DFT results

Ni₂Te₃O₈ in C2/c / r²SCAN+U / bulk elastic modulus 57 GPa